Simulation summary

Q: What does PET-MAD-S 1.6+D3(BJ) (machine-learned potential) give for ScAg2BiS4 (P2/m)?
A: The unit cell volume (Z = 1) is 164.3 Å³.

Task: estimate the PET-OMAD-S (machine-learned potential) result for Ca3La6BC2Sn3 (C2/m).
Answer: unit cell volume 805.3 Å³ and number of formula units Z 2

Q: What does r²SCAN give for Nb2MoAl (P42/mmc)?
A: The unit cell volume is 132.7 Å³, the number of atoms in the cell is 8 and the volume per atom is 16.59 Å³.

Task: estimate the SevenNet-l3i5 (machine-learned potential) result for LiGaTe2 (R3m).
Answer: unit cell volume (hexagonal axes) 373.3 Å³, number of atoms in the cell 12 and volume per atom 31.11 Å³

Q: What does r²SCAN give for La3YNi2 (C2/m)?
A: The unit cell volume is 668.2 Å³ and the number of atoms in the cell is 24.

Task: estimate the r2SCAN+U+rVV10 result for Bi2CoSnO6 (P21/c).
Answer: unit cell volume 254.2 Å³, number of formula units Z 2 and volume per atom 12.71 Å³

Q: What does HSE give for AuTe2S (Cm)?
A: The unit cell volume (8 atoms) is 222.2 Å³.

Q: What does r²SCAN give for Pt4Au5P (C2/m)?
A: The unit cell volume is 2637 Å³ and the number of formula units Z is 16.

Task: estimate the GGA-PBEsol result for La4NiPt3Zn2 (Cm).
Answer: unit cell volume (Z = 2) 429.7 Å³ and volume per atom 21.48 Å³

Q: What does GGA-PBE give for MnSbS2Cl (Pnma)?
A: The unit cell volume (20 atoms) is 452.8 Å³.

Task: estimate the SevenNet-l3i5 (machine-learned potential) result for InAlO3 (R3c).
Answer: unit cell volume (hexagonal axes) 316.8 Å³ and number of atoms in the cell 30

Q: What does PET-OMat-S (machine-learned potential) give for MnNi5 (P-62m)?
A: The unit cell volume (Z = 1) is 66.67 Å³.

Q: What does r²SCAN give for ordered Hf0.75Zr0.25O2 (Amm2)?
A: The unit cell volume (24 atoms) is 264.6 Å³.

Task: estimate the r2SCAN+rVV10 result for Mg2Al2O5 (Ima2).
Answer: unit cell volume 345.6 Å³, number of atoms in the cell 36 and volume per atom 9.600 Å³

Q: What does r2SCAN+D3(BJ) give for SiSSe (Pmm2)?
A: The unit cell volume is 68.32 Å³ and the number of formula units Z is 1.

Task: estimate the r2SCAN+rVV10 result for Sr6Sb3As (P21/c).
Answer: unit cell volume 785.6 Å³ and number of formula units Z 2

Q: What does r²SCAN give for Ga2Zn (C2/m)?
A: The unit cell volume (Z = 2) is 99.99 Å³ and the volume per atom is 16.67 Å³.

Q: What does r²SCAN give for Zr2AuZn2 (C2/m)?
A: The unit cell volume (20 atoms) is 367.0 Å³.

Q: What does PBE+U give for Co2GaAlO5 (P63/mmc)?
A: The unit cell volume (Z = 2) is 198.4 Å³.

Task: estimate the GGA-PBEsol result for Sc2Ni2Sn (P4/mbm).
Answer: unit cell volume (10 atoms) 164.3 Å³ and volume per atom 16.43 Å³

Task: estimate the r²SCAN result for AgNi2Cl6 (C2/m).
Answer: unit cell volume (18 atoms) 399.8 Å³ and volume per atom 22.21 Å³

Task: estimate the PET-MAD-S 1.6+D3(BJ) (machine-learned potential) result for CsAgPtF6 (P312).
Answer: unit cell volume (Z = 1) 189.5 Å³

Q: What does GGA-PBE give for Mg2Sn2STe3 (Pmmm)?
A: The unit cell volume is 228.2 Å³ and the number of atoms in the cell is 8.

Task: estimate the SevenNet-0 (machine-learned potential) result for TaW2Ga (Ama2).
Answer: unit cell volume 256.8 Å³ and number of formula units Z 4

Task: estimate the SevenNet-0 (machine-learned potential) result for ordered CuGa0.5Al0.5O2 (P2/m).
Answer: unit cell volume 86.31 Å³ and number of atoms in the cell 8

Task: estimate the AM05 result for Ir4Ru (I4/m).
Answer: unit cell volume (10 atoms) 138.0 Å³

Task: estimate the GGA-PBEsol result for Ba2SrSn2O7 (I4/mmm).
Answer: unit cell volume (24 atoms) 359.7 Å³

Q: What does GGA-PBEsol give for Sb3GaP4 (P3m1)?
A: The unit cell volume is 232.0 Å³, the number of formula units Z is 1 and the volume per atom is 29.00 Å³.

Task: estimate the r²SCAN result for CaNiC2 (Amm2).
Answer: unit cell volume 99.57 Å³ and number of atoms in the cell 8

Q: What does PET-OMat-S (machine-learned potential) give for GaAlAs2 (Pmc21)?
A: The unit cell volume is 189.4 Å³, the number of formula units Z is 2 and the volume per atom is 23.67 Å³.

Task: estimate the r2SCAN+rVV10 result for In2TeS4 (I4/m).
Answer: unit cell volume (14 atoms) 357.7 Å³

Task: estimate the MACE-MPA-0 (machine-learned potential) result for Pt2AgIn4 (R-3m).
Answer: unit cell volume (hexagonal axes, 21 atoms) 482.0 Å³ and volume per atom 22.95 Å³